Computed values

Hf₅C₄N(001) surface (I4/m), thickness t = 6.9 Å / optPBE-vdW / electronic density of states near the Fermi level (within about 0.2 eV): 0.188 states/eV per atom
CaPt₃Al₂ (P6/mmm) / rMS-RPBEl / electronic density of states near the Fermi level (within about 0.2 eV): 0.253 states/eV per atom